DFT (r2SCAN) run on monoclinic Li4OsTcO6 (C2, monoclinic) finished: volume of the unit cell = 213.4 Å³, number of formula units Z = 2
MS0 run on tetragonal Nb5Mn (P4/mmm, tetragonal) finished: unit cell volume (6 atoms) = 99.65 Å³
DFT (r2SCAN) run on monoclinic Ni2SbAs3 (Pm, monoclinic) finished: unit cell volume = 104.7 Å³, number of formula units Z = 1
MACE-MPA-0 (machine-learned potential) run on Pd9InSb2 (P-3m1) finished: unit cell volume (Z = 1) = 200.7 Å³
PBE+U run on orthorhombic BaHoVO4 (Aem2, orthorhombic) finished: unit cell volume = 397.3 Å³, number of formula units Z = 4
DFT (r2SCAN) run on tetragonal YFe2Ga2C (P4/mmm, tetragonal) finished: volume of the conventional unit cell = 80.61 Å³, number of atoms in the cell = 6
DFT (r2SCAN) run on zinc blende ZnSe (F-43m, cubic) finished: volume of the unit cell (Z = 4) = 181.9 Å³
hybrid DFT (HSE06) run on rhombohedral Th3AsN3 (R-3, rhombohedral) finished: volume of the unit cell (hexagonal axes) = 905.5 Å³, number of atoms in the cell = 42, volume per atom = 21.56 Å³
hybrid DFT (HSE06) run on monoclinic CaC2-II finished: volume of the unit cell (12 atoms) = 193.7 Å³
Stillinger-Weber (force field) run on trigonal ZnS (P3m1, trigonal) finished: unit-cell volume = 631.9 Å³, number of atoms in the cell = 32
PET-OMat-S (machine-learned potential) run on TaNbN2 (C2) finished: unit-cell volume = 264.8 Å³, number of formula units Z = 6, volume per atom = 11.03 Å³
r2SCAN+rVV10 run on monoclinic Rb3Pm2HoSe6 (C2/m, monoclinic) finished: cell volume V = 745.2 Å³, number of atoms in the cell = 24, volume per atom = 31.05 Å³